Computed values

Q: What does r²SCAN give for trigonal Pt3HfMg2 (No. 164)?
A: The cohesive energy per atom is 5.47 eV per atom, the total DOS at the Fermi energy is 0.43 per eV per atom, the band value of the electronic specific heat coefficient is 6.12 mJ/(mol K²), the D_calc is 13.51 g/cc and the formation energy with SOC is -0.967 eV per atom.

Task: estimate the r²SCAN result for rhombohedral Ga40Mo8C (No. 148).
Answer: E_above_hull 89 meV atom⁻¹, cohesive energy per atom 3.45 eV per atom, total DOS at the Fermi energy 0.37 per eV per atom, band value of the electronic specific heat coefficient 42.1 mJ/(mol K²) and D_calc 7.05 g/cc

Task: estimate the r2SCAN+rVV10 result for triclinic Ag2BaSiSe3S (No. 1).
Answer: molar heat capacity at constant volume at 50 K 88.8 J/(mol K), molar heat capacity at constant volume at 100 K 137.6 J/(mol K), molar heat capacity at constant volume at 200 K 173.6 J/(mol K), molar heat capacity at constant volume at 298 K 186.4 J/(mol K), molar heat capacity at constant volume at 600 K 196.0 J/(mol K) and molar heat capacity at constant volume at 1000 K 198.4 J/(mol K)

Q: What does r²SCAN give for monoclinic Ga2Sr3P4 (No. 15)?
A: The phonon contribution to the entropy (T = 50 K) is 31.5 J/(mol K), the phonon contribution to the entropy (T = 100 K) is 99.9 J/(mol K), the phonon contribution to the entropy (T = 200 K) is 214.2 J/(mol K), the phonon contribution to the entropy (T = 298 K) is 294.3 J/(mol K), the phonon contribution to the entropy (T = 600 K) is 444.6 J/(mol K) and the phonon contribution to the entropy (T = 1000 K) is 558.0 J/(mol K).

Task: estimate the r²SCAN result for orthorhombic Au2Pd2Sr3Si4 (No. 71).
Answer: E_above_hull 0.0 meV atom⁻¹, cohesive energy per atom 4.31 eV per atom, total DOS at the Fermi energy 0.48 per eV per atom, band value of the electronic specific heat coefficient 12.4 mJ/(mol K²), D_calc 6.89 g/cc and formation energy with SOC -0.764 eV per atom

Task: estimate the r²SCAN result for Cu11Sb3 with Pd substituted for 2 of the 22 Cu atoms.
Answer: relative volume change upon formation from the pure elements -11.47 %, enthalpy of formation 0.0230 eV/atom and energy relative to competing phases 0.0977 eV/atom

Q: What does r²SCAN give for CuGa2 with Zn on 1 of 7 Cu sites?
A: The relative volume change upon formation from the pure elements is -7.94 %, the enthalpy of formation is -0.0566 eV/atom and the energy relative to competing phases is 0.013 eV/atom.

Task: estimate the PBEsol+DMFT result for Ti2CuAl3 (P63/mmc).
Answer: γel 17.214 mJ/(mol K²)

Task: estimate the r2SCAN+rVV10 result for tetragonal AlMnAg2Se4 (No. 82).
Answer: molar heat capacity at constant volume at 50 K 80.8 J/(mol K), molar heat capacity at constant volume at 100 K 136.0 J/(mol K), molar heat capacity at constant volume at 200 K 176.0 J/(mol K), molar heat capacity at constant volume at 298 K 188.0 J/(mol K), molar heat capacity at constant volume at 600 K 196.8 J/(mol K) and molar heat capacity at constant volume at 1000 K 198.4 J/(mol K)

In the lab, GaTe (C2/m) shows a standard entropy of 85.35 J/(mol K) (298 K).
Task: estimate the r2SCAN+rVV10 result for rhombohedral gallium(II) telluride (GaTe) (No. 160).
Answer: phonon contribution to the entropy (T = 50 K) 13.4 J/(mol K), phonon contribution to the entropy (T = 100 K) 33.2 J/(mol K), phonon contribution to the entropy (T = 200 K) 61.8 J/(mol K), phonon contribution to the entropy (T = 298 K) 80.4 J/(mol K), phonon contribution to the entropy (T = 600 K) 114.6 J/(mol K) and phonon contribution to the entropy (T = 1000 K) 139.8 J/(mol K)

Task: estimate the r²SCAN result for Nb3MnRh4 (Pmma).
Answer: E_above_hull 18 meV atom⁻¹, cohesive energy per atom 5.97 eV per atom, total DOS at the Fermi energy 0.67 per eV per atom, band value of the electronic specific heat coefficient 12.64 mJ/(mol K²) and D_calc 10.15 g/cc

Task: estimate the r²SCAN result for W2Co3Rh3 (Amm2).
Answer: E_above_hull 83 meV atom⁻¹, cohesive energy per atom 5.87 eV per atom, total DOS at the Fermi energy 0.68 per eV per atom, band value of the electronic specific heat coefficient 12.88 mJ/(mol K²), D_calc 13.64 g/cc and formation energy with SOC -0.059 eV per atom

Q: What does r²SCAN give for hexagonal RhLa6Ge2 (No. 189)?
A: The E_above_hull is 55 meV atom⁻¹, the cohesive energy per atom is 4.76 eV per atom, the total DOS at the Fermi energy is 1.11 per eV per atom, the band value of the electronic specific heat coefficient is 23.58 mJ/(mol K²) and the D_calc is 6.95 g/cc.

Q: What does r2SCAN+rVV10 give for monoclinic SnAgGe2Te4 (No. 10)?
A: The E_above_hull is 48 meV atom⁻¹, the cohesive energy per atom is 3.19 eV per atom, the total DOS at the Fermi energy is 0.43 per eV per atom, the band value of the electronic specific heat coefficient is 8.00 mJ/(mol K²), the D_calc is 6.85 g/cc and the formation energy with SOC is -0.084 eV per atom.

Q: What does PBEsol+DMFT give for TaRhNi2 (P4/mmm)?
A: The γel is 1.976 mJ/(mol K²).

Q: What does r²SCAN give for La3Pd2CuIn3 (P-62m)?
A: The E_above_hull is 0.0 meV atom⁻¹, the cohesive energy per atom is 4.22 eV per atom, the total DOS at the Fermi energy is 0.62 per eV per atom, the band value of the electronic specific heat coefficient is 13.23 mJ/(mol K²) and the D_calc is 8.02 g/cc.

Q: What does PBEsol+DMFT give for monoclinic TiZrSe4 (No. 10) (uniaxial strain ∥ [010]: -3%)?
A: The γel is 1.584 mJ/(mol K²).

Task: estimate the r²SCAN result for orthorhombic OsTmB2 (No. 62) (remark: 4f levels left out).
Answer: E_above_hull 0.0 meV atom⁻¹, total DOS at the Fermi energy 0.35 per eV per atom, band value of the electronic specific heat coefficient 3.28 mJ/(mol K²), D_calc 13.11 g/cc and formation energy with SOC -0.699 eV per atom

Task: estimate the r²SCAN result for orthorhombic PuCsSF2 (No. 63).
Answer: E_above_hull 38 meV atom⁻¹, cohesive energy per atom 4.74 eV per atom, total DOS at the Fermi energy 0.02 per eV per atom, band value of the electronic specific heat coefficient 0.25 mJ/(mol K²), D_calc 6.02 g/cc and formation energy with SOC -2.993 eV per atom

Q: What does r²SCAN give for monoclinic Al9Rh3Zr2 (No. 15)?
A: The E_above_hull is 0.0 meV atom⁻¹, the cohesive energy per atom is 5.15 eV per atom, the total DOS at the Fermi energy is 0.14 per eV per atom, the band value of the electronic specific heat coefficient is 4.6 mJ/(mol K²) and the D_calc is 5.55 g/cc.

Q: What does r²SCAN give for trigonal Ni12Y2P7 (No. 147)?
A: The E_above_hull is 7 meV atom⁻¹, the cohesive energy per atom is 4.98 eV per atom, the total DOS at the Fermi energy is 0.51 per eV per atom, the band value of the electronic specific heat coefficient is 25.2 mJ/(mol K²) and the D_calc is 7.08 g/cc.

Q: What does r²SCAN give for tetragonal Zn6MoTi (No. 123)?
A: The E_above_hull is 0.0 meV atom⁻¹, the cohesive energy per atom is 2.56 eV per atom, the total DOS at the Fermi energy is 0.36 per eV per atom, the band value of the electronic specific heat coefficient is 6.80 mJ/(mol K²) and the D_calc is 7.82 g/cc.

Task: estimate the r2SCAN+U result for NaFeTc2O8 (C2/m).
Answer: E_above_hull 108 meV atom⁻¹, total DOS at the Fermi energy 0.29 per eV per atom, band value of the electronic specific heat coefficient 8.3 mJ/(mol K²) and D_calc 3.77 g/cc

Q: What does r²SCAN give for monoclinic CuNa2SbS3 (No. 14)?
A: The phonon contribution to the entropy (T = 50 K) is 32.9 J/(mol K), the phonon contribution to the entropy (T = 100 K) is 92.4 J/(mol K), the phonon contribution to the entropy (T = 200 K) is 185.5 J/(mol K), the phonon contribution to the entropy (T = 298 K) is 248.5 J/(mol K), the phonon contribution to the entropy (T = 600 K) is 366.1 J/(mol K) and the phonon contribution to the entropy (T = 1000 K) is 454.3 J/(mol K).